DFT results

| Crystal | Space group | Case | Method | Remark | Formation energy with the Fermi level at midgap [eV] |
|---|---|---|---|---|---|
| Ca2 O4 Sn1 | Imma, No. 74 | H_i center, in the growth that favours it most | r²SCAN with HSE06 band edges | further charges may be stable | 0.24 |
| P6 Rb4 Se18 Th2 | P-1, No. 2 | V_Th center, site 2i at 0.19 0.78 0.28, in the growth that favours it most | r²SCAN+rVV10 with HSE06 band edges | further charges may be stable | 0.89 |
| Cl6 Cs2 Er1 Na1 | Fm-3m, No. 225 | V_Cl center, in the growth that favours it most | r²SCAN+rVV10 with HSE06 band edges | - | -0.52 |
| Cd4 Mg1 S5 | I-4, No. 82 | Li_Cd center, in the growth that favours it most | r²SCAN+rVV10 with HSE06 band edges | - | 0.45 |